Computed values

[r2SCAN+U] nickel chromium oxide NiCr₃O₆ (space group #4): maximum magnetic moment on an individual atom = 2.44 Bohr magnetons, saturation magnetic polarisation Js = 0.69 T, FM stabilisation energy against the most favourable competing order = -26 meV per magnetic atom
[r2SCAN+rVV10] CsNi3Ge3 (space group P-3m1) (remark: the magnetic order is undecided): maximum magnetic moment on an individual atom = 0.16 Bohr magnetons, saturation magnetic polarisation Js = 0.01 T, magnitude of the spin polarization at the Fermi level = 7 %, FM stabilisation energy against the most favourable competing order = -3 meV per magnetic atom
[r2SCAN+U+rVV10] K2VO(SeO4)2 (space group Cc) (remark: the magnetic order is undecided): maximum magnetic moment on an individual atom = 0.74 Bohr magnetons, saturation magnetic polarisation Js = 0.06 T, FM stabilisation energy against the most favourable competing order = 0.0 meV per magnetic atom
[DFT-r2SCAN] ScMnSn2 (space group Pbam): maximum magnetic moment on an individual atom = 3.70 Bohr magnetons, saturation magnetic polarisation Js = 0.46 T, magnitude of the spin polarization at the Fermi level = 19 %, FM stabilisation energy against the most favourable competing order = 4.8 meV per magnetic atom
[r2SCAN+rVV10] Fe2NbN2 (space group P-3): maximum magnetic moment on an individual atom = 2.64 Bohr magnetons, saturation magnetic polarisation Js = 0.00 T, magnitude of the spin polarization at the Fermi level = 0.00 %, FM stabilisation energy against the most favourable competing order = -98 meV per magnetic atom
[DFT-r2SCAN] Mn₆ZnGeN₂ (space group #123): maximum magnetic moment on an individual atom = 3.23 Bohr magnetons, saturation magnetic polarisation Js = 0.01 T, magnitude of the spin polarization at the Fermi level = 5 %
[DFT-r2SCAN] 3R-silver chromite: maximum magnetic moment on an individual atom = 2.40 Bohr magnetons, saturation magnetic polarisation Js = 0.00 T, FM stabilisation energy against the most favourable competing order = -13 meV per magnetic atom
[DFT-r2SCAN] CuNiS2 (space group Cmc21): maximum magnetic moment on an individual atom = 0.46 Bohr magnetons, saturation magnetic polarisation Js = 0.00 T, magnitude of the spin polarization at the Fermi level = 0.00 %, FM stabilisation energy against the most favourable competing order = -13 meV per magnetic atom
[r2SCAN+U] molybdenum technetium oxide Mo₄TcO₁₄ (space group #166): maximum magnetic moment on an individual atom = 0.90 Bohr magnetons, saturation magnetic polarisation Js = 0.00 T, magnitude of the spin polarization at the Fermi level = 0.00 %, FM stabilisation energy against the most favourable competing order = -130 meV per magnetic atom
[DFT-r2SCAN] MnCo intermetallic (space group #166) (remark: the magnetic order is undecided): maximum magnetic moment on an individual atom = 3.37 Bohr magnetons, saturation magnetic polarisation Js = 0.00 T, magnitude of the spin polarization at the Fermi level = 0.00 %, FM stabilisation energy against the most favourable competing order = -4 meV per magnetic atom
[r2SCAN+U] yttrium nickel oxide Y₂Ni₂O₅ (space group #11): maximum magnetic moment on an individual atom = 1.65 Bohr magnetons, saturation magnetic polarisation Js = 0.00 T, FM stabilisation energy against the most favourable competing order = -41 meV per magnetic atom
[r2SCAN+U+rVV10] Fe₃Sb₂O₄Br₄ (space group #64) (remark: the magnetic order is undecided): maximum magnetic moment on an individual atom = 3.30 Bohr magnetons, saturation magnetic polarisation Js = 0.00 T, FM stabilisation energy against the most favourable competing order = -5 meV per magnetic atom